DFT results

orthorhombic NdTe2Se [Cmcm] | optB86b-vdW | unit cell volume (Z = 4) 462.7 Å³
orthorhombic Ir2HfY [Immm] | DFT (PBEsol) | unit cell volume 145.0 Å³ | number of formula units Z 2
trigonal Nb7N9 [P3121] | r2SCAN meta-GGA | unit cell volume 549.1 Å³ | number of formula units Z 3
In4Au8Bi3Sb [Fmm2] | DFT (PBEsol) | unit cell volume (Z = 4) 1495 Å³
orthorhombic Ni2Co4Nb5Ta [Imm2] | DFT (PBEsol) | unit cell volume 331.5 Å³ | number of formula units Z 2
Al4GeC4 [P63mc] | r2SCAN meta-GGA | unit cell volume (18 atoms) 210.1 Å³ | volume per atom 11.67 Å³
monoclinic TlRbGeSe2S [C2/m] | r²SCAN+rVV10 | unit cell volume 726.0 Å³ | number of formula units Z 4
tetragonal AlYO2S [P4mm] | PET-OMAD-S (machine-learned potential) | unit cell volume (Z = 1) 71.91 Å³